First-principles data

| crystal | symmetry | theory | result |
|---|---|---|---|
| KYSeTe | R3m | GGA-PBEsol | unit cell volume (hexagonal axes) 371.5 Å³; number of formula units Z 3 |
| AgCo2O4 | Pbcm | r²SCAN+U | unit cell volume (28 atoms) 335.4 Å³; volume per atom 11.98 Å³ |
| KNaS | P4/nmm, No. 129 | GGA-PBEsol | unit cell volume (Z = 2) 152.1 Å³ |
| YLuTa2O8 | P2, No. 3 | GGA-PBE | unit cell volume (Z = 1) 150.0 Å³; volume per atom 12.50 Å³ |
| TaW | P21/m, No. 11 | GGA-PBEsol | unit cell volume 66.03 Å³; number of formula units Z 2; volume per atom 16.51 Å³ |
| Os6ZnB3 | P-6m2, No. 187 | GGA-PBE | unit cell volume 120.1 Å³; number of formula units Z 1; volume per atom 12.01 Å³ |
| WMo3 | Immm | GGA-PBEsol | unit cell volume (8 atoms) 123.4 Å³ |
| K6NiO4 | P63mc | PBE+U | unit cell volume (Z = 2) 423.7 Å³ |
| Bi3Te2Se2 | R-3m, No. 166 | r²SCAN+rVV10 | unit cell volume (hexagonal axes, Z = 3) 667.2 Å³; volume per atom 31.77 Å³ |
| Ba2CdAs2 | Cmc21, No. 36 | PET-MAD-S 1.6 (machine-learned potential) | unit cell volume (Z = 4) 655.8 Å³ |
| 1T-ZrTe2 | P-3m1 | GGA-PBE | unit cell volume 96.57 Å³; number of formula units Z 1 |
| MgIn2SeS2Te | P1, No. 1 | SevenNet-0 (machine-learned potential) | unit cell volume 205.0 Å³; number of atoms in the cell 7 |
| P4Te3S3 | Cm, No. 8 | rev-vdW-DF2 | unit cell volume (20 atoms) 465.7 Å³ |
| Mg3ZnN2O | P4/mmm | CHGNet 0.3.0 (machine-learned potential) | unit cell volume 78.90 Å³; number of atoms in the cell 7 |
| ScTiAl6 | P4/mmm, No. 123 | GGA-PBEsol | unit cell volume (Z = 1) 128.7 Å³; volume per atom 16.09 Å³ |
| Nb2MoIr | Fm-3m, No. 225 | r²SCAN | unit cell volume 261.2 Å³; number of formula units Z 4 |